Computed values

compound & space group & functional & conventional cell volume (10 atoms) [Å³] \\
\hline
Sr$_3$AsP & Pmmn & HSE06 & 323.2 \\